DFT results

RuV (#51)
functional: DFT (r2SCAN)
net magnetization: 0.0 μ_B/atom